Simulation summary

1. La12YIn3 in P4/mmm: r2SCAN meta-GGA volume of the conventional unit cell 542.4 Å³, number of atoms in the cell 16
2. La5RuSn2 in Pbam: r2SCAN meta-GGA cell volume V 510.7 Å³, number of atoms in the cell 16
3. NbPd6Ga in P4/mmm: MACE-MPA-0 (machine-learned potential) unit cell volume 123.6 Å³, number of formula units Z 1
4. rock-salt PbSe in Fm-3m: r2SCAN meta-GGA conventional cell volume (8 atoms) 235.8 Å³, volume per atom 29.47 Å³
5. Ni2AuCuIn2 in P-6m2: PET-OMat-S (machine-learned potential) unit cell volume 96.30 Å³, number of atoms in the cell 6
6. ZrFe2Sb in P63/mmc: AM05 (remark: not the ground state) unit-cell volume 124.1 Å³, number of formula units Z 2
7. AlB2N2P in Imm2: DFT (PBEsol) cell volume (12 atoms) 156.9 Å³, volume per atom 13.08 Å³
8. fcc metallic silver: HSE06 hybrid DFT cell volume 70.90 Å³, number of atoms in the cell 4
9. Na2ZnO2 in Ibam: DFT (PBEsol) unit cell volume (Z = 4) 263.5 Å³
10. NaAuO2 in C2/m: PBE+U volume of the conventional unit cell (Z = 2) 113.1 Å³, volume per atom 14.13 Å³
11. Au6InO8 in Fm-3m: r2SCAN meta-GGA unit-cell volume 991.1 Å³, number of formula units Z 4
12. Ga4NPAs2 in I-42m: DFT (PBEsol) volume of the unit cell 298.3 Å³, number of atoms in the cell 16